First-principles data

* TiWIrAl3 [Amm2]: DFT (PBEsol) bulk modulus 179 GPa
* Cd2Zn4SeS5 [No. 1]: PET-MAD-S 1.6 (machine-learned potential) bulk modulus 67 GPa
* NbCo3B2 [No. 191]: DFT (r2SCAN) bulk modulus 292 GPa
* Al4PAs2Sb [R3m]: PET-OMAD-S (machine-learned potential) bulk modulus 65 GPa